First-principles data

Compound  Space group  Case  Functional  Remark  Result
calcium gallium sulfide  No. 66  -  r²SCAN  -  mass per unit volume 3.29 g/cm3; energy above the lowest-energy combination of other phases 18 meV per atom; E$_{coh}$ 4.10 eV/atom
Na$_3$InCl$_6$  No. 146  at a pressure of 3 GPa  MS1  -  theoretical E$_g$ (direct) 4.687 eV
YMgSn$_2$  No. 121  -  r²SCAN  -  DOS at E$_F$ 0.19 per eV per atom
CsHgCrBr$_6$  No. 149  -  r2SCAN+U+rVV10 shifted to the HSE06 gap  -  zero-frequency electronic refractive index 1.90; ε$_∞$ 3.62; refractive index at 589 nm 1.99; double refraction at long wavelengths 0.055; birefringence at a wavelength of 589 nm 0.073; reciprocal dispersive power 13
TaNbNi4Ir2  Amm2  -  r²SCAN  -  Ta-5d N(E$_F$) per eV per Ta atom 0.22; Nb-4d N(E$_F$) per eV per Nb atom 0.30; Ni-3d N(E$_F$) per eV per Ni atom 0.31; Ir-5d N(E$_F$) per eV per Ir atom 0.21
AgCuSn2Se4  Fmm2  -  HSE06  -  theoretical electronic band gap E$_g$ with SOC included 0.00 eV
LiScPtSn  No. 216  +2% isotropic strain within the (001) plane  r²SCAN  -  mass per unit volume 8.736 g/cm3; average nearest-neighbor distance 2.827 Å; shortest Sc–X distance (X in the first shell) 2.827 Å; largest Sc–ligand distance in the first coordination shell 2.827 Å; (001) out-of-plane strain -2.070 %
InP/In0.125Al0.875As on InP(001)  -  -  HSE06+SOC  -  electron barrier from InP into In$_{0.125}$Al$_{0.875}$As 0.417 eV; hole barrier from InP into In$_{0.125}$Al$_{0.875}$As -0.122 eV; theoretical band gap E$_g$ of InP 1.384 eV; theoretical band gap E$_g$ of In$_{0.125}$Al$_{0.875}$As 1.679 eV
rock-salt nickel monoxide  -  (100) facet  the study of adsorption in HSE06 (starting from r2SCAN's structures)  -  HSE06-calculated hydrogen adsorption energy ΔE_H 1.07 eV
melt-quenched amorphous Ta$_{0.72}$Mg$_{0.28}$O$_{2.08}$  -  -  r2SCAN+rVV10  a learned potential made the glass  mass density ρ$_m$ 7.118 g/cm3; E 104.929 GPa; average coordination number of the cations 5.640; mean bond distance 1.993 Å; E$_{form}$ -3.035 eV/atom
Ag$_5$In$_2$Cl$_{12}$  No. 2  -  r²SCAN  -  E$_f$ -0.91 eV/atom
FeV(PO$_4$)$_2$(OH)$_2$  No. 2  -  HSE06  -  max. abs. magnetic moment per Fe atom (within atomic spheres) 4.09 Bohr magnetons
monoclinic Cu2GeS3  Cc  -  r²SCAN  -  hole effective mass at 4° from the normal to the ab plane 0.29 m₀; m$_h$* along b 1.5 m₀; hole effective mass m$_h$* at 4° from [100] 2.5 m₀
LiAlI4  I-4  -  SG4  doubtful: it relaxed to a cell whose proportions differ from the given one's by over 8%  E$_f$ -0.95 eV/atom
columbite cobalt(II) niobate  -  -  r2SCAN+U  -  abs(C$_Q$) for Nb 56.7 MHz; highest Nb NQR frequency 9.39 MHz
Pb$_2$Ti$_3$O$_8$  No. 12  electrons in the conduction band  r2SCAN+SOC  -  absolute Seebeck coefficient S(T = 300 K) at doping level N = 1e+18 cm⁻³ -553 uV/K; absolute Seebeck coefficient S(T = 300 K) at doping level N = 1e+19 cm⁻³ -356 uV/K; absolute Seebeck coefficient S(T = 300 K) at doping level N = 1e+20 cm⁻³ -174 uV/K; absolute Seebeck coefficient S(T = 300 K) at doping level N = 1e+21 cm⁻³ -71 uV/K